VMn2O5 (C2/c, no. 15)
functional: r²SCAN+U
remark: without scattering by spins
κph,a (300 K, r2SCAN+U BTE): 4.75 W/(m K)
lattice thermal conductivity along the b axis at room temperature (BTE, r2SCAN+U): 3.34 W/(m K)
c-axis lattice thermal conductivity at room temperature from the Boltzmann transport equation with r2SCAN+U: 3.33 W/(m K)
phonon thermal conductivity κph in the direction where it is highest, from the Boltzmann equation with r2SCAN+U at room temperature: 4.76 W/(m K)
average κL at room temperature without isotope scattering (r2SCAN+U, phonon BTE): 3.57 W/(m K)